Crystal & Symmetry & Functional & Electronic mean free path λ at room temperature weighted by contribution to the current [nm] & Absolute spin polarisation of the current [%] \\
\hline
EuZn & Pm-3m & PBEsol & 6.9 & 0.0 \\